Computed values

Within r²SCAN, the (111) surface of CsCl-type CaPd (outermost layer half a plane of Pd, subsurface Ca) is found to have a work function of 3.1 eV.